Simulation summary

According to r²SCAN, Ca3Pd2Ge3 [Cmcm] has an E_f of -0.78 eV atom⁻¹. At the WC level, V4InC2As [P-6m2] shows an E_f of -0.51 eV atom⁻¹. At the DFT-LDA level, ordered Sn0.375Ge0.625 [P-43m, cubic] shows an E_f of 0.05 eV atom⁻¹. At the r²SCAN level, intermetallic TiTaZn4 [Pmmm, orthorhombic] shows an E_f of -0.12 eV atom⁻¹. At the PET-OMat-S (machine-learned potential) level, intermetallic TiCo4Ag3 [I4/mmm, tetragonal] shows an E_f of 0.26 eV atom⁻¹. At the r²SCAN level, intermetallic Pt2Sn [I4/mmm, tetragonal] shows an E_f of -0.41 eV atom⁻¹. At the DFT-LDA level, the cadmium mercury zinc selenide CdHgZn5Se7 [R3m, rhombohedral] (remark: doubtful: it includes the strain energy of another functional's geometry) shows an E_f of -0.49 eV atom⁻¹. According to PET-OMAD-S (machine-learned potential), HfWN2 [P-6m2] has an E_f of -0.93 eV atom⁻¹. At the HSE level, ZrTiFe2 [P4/mmm] (remark: doubtful: the cells may be in different spin or electronic states, so their differences needn't come from the stated change) shows an E_f of 0.15 eV atom⁻¹. At the r²SCAN+rVV10 level, Ag8Cd3ZnSi4Te8Se8 [C2, monoclinic] shows an E_f of -0.28 eV atom⁻¹. According to r²SCAN, intermetallic Ir2InGa2 [Pcca, orthorhombic] has an E_f of -0.39 eV atom⁻¹. At the rVV10 level, BaSe2O6 [R3, rhombohedral] shows an E_f of -1.15 eV atom⁻¹. According to r²SCAN+rVV10, Eu2O2(SO4) [C2/c] has an E_f of -2.65 eV atom⁻¹. According to HSE, the barium hafnium phosphide BaHfP2 [R-3m, rhombohedral] (remark: doubtful: it includes the strain energy of another functional's geometry) has an E_f of -1.26 eV atom⁻¹. At the r²SCAN level, Cr2GaC [P63/mmc] shows an E_f of -0.10 eV atom⁻¹. At the r²SCAN+rVV10 level, BaCaSn3O8 [Cm] shows an E_f of -2.35 eV atom⁻¹.